Computed values

BN [F-43m], C on B's site next to Si on B's site by r²SCAN -> metastable (2+/1+) thermodynamic transition level above the valence band edge 3.38 eV, metastable (1+/0) thermodynamic transition level above the valence band edge 2.93 eV
beta-Si3N4 [No. 176], O–Si complex (ON–SiN) by r²SCAN -> metastable (2+/1+) thermodynamic transition level above the valence band edge 2.46 eV, metastable (1+/0) thermodynamic transition level above the valence band edge 1.25 eV, metastable (2-/3-) thermodynamic transition level above the valence band edge 4.91 eV